Q: What does r2SCAN+D3 give for CdBiS2Cl [No. 62]?
A: The cell volume V (Z = 4) is 471.8 Å³.

Q: What does SevenNet-0 (machine-learned potential) give for AlIn2N3 [No. 8]?
A: The conventional cell volume (Z = 4) is 338.6 Å³.

Q: What does r2SCAN+rVV10 give for Mg2SnSe4 [Pnma]?
A: The cell volume V (28 atoms) is 698.9 Å³.

Q: What does r²SCAN give for CrZr31O15N33 [P1]?
A: The unit cell volume is 1038 Å³ and the number of formula units Z is 1.

Q: What does MACE-MPA-0 (machine-learned potential) give for PbNbO3 [Pm-3m]?
A: The volume of the unit cell is 69.76 Å³ and the number of atoms in the cell is 5.

Task: estimate the MACE-MPA-0 (machine-learned potential) result for Pt2CuAl [I4/mmm].
Answer: cell volume 112.7 Å³, number of atoms in the cell 8 and volume per atom 14.08 Å³

Task: estimate the r²SCAN result for Ni2MnP [No. 225].
Answer: cell volume V (16 atoms) 180.9 Å³

Q: What does r2SCAN+rVV10 give for Tl3CeMn2Se6 [C2/m]?
A: The unit cell volume (24 atoms) is 617.5 Å³ and the volume per atom is 25.73 Å³.

Task: estimate the r2SCAN+rVV10 result for Ga2CdGeAs4 [No. 31].
Answer: unit cell volume 378.9 Å³ and number of atoms in the cell 16

Task: estimate the CHGNet 0.3.0 (machine-learned potential) result for HgCd3Sb4As4 [No. 160] (remark: doubtful: it relaxed to a cell whose proportions differ from the given one's by over 8%).
Answer: unit cell volume (hexagonal axes) 981.2 Å³, number of formula units Z 3 and volume per atom 27.26 Å³

Q: What does vdW-DF-cx give for CuV2Ti [No. 216]?
A: The conventional cell volume is 213.7 Å³ and the number of atoms in the cell is 16.

Q: What does HSE06+D3 give for Pb2Sb2Te4S [No. 164]?
A: The unit cell volume (Z = 1) is 266.9 Å³.